Simulation summary

crystal	symmetry	case	functional	density of states within about 0.4 eV of the Fermi energy [states/eV per atom]
MgAgSn	I4/mmm	-	HSE06	0.303
MoRu$_7$Co$_2$	Cm	neutral Ru monovacancy (VRu) (site 7 of 7), 30-atom cell	r²SCAN+rVV10	1.030